Simulation summary

According to r²SCAN+U shifted to the HSE06 gap, CsFeO5Rb5Zn [Cm] has a long-wavelength refractive index of 1.80, an electronic part of the relative permittivity (εel) of 3.23, an index of refraction at 589 nm of 1.87, an optical birefringence (λ → ∞) of 0.033, a 589 nm birefringence of 0.049 and a direct-transition absorption onset at α = 1 × 10⁴ cm⁻¹ of 2.63 eV.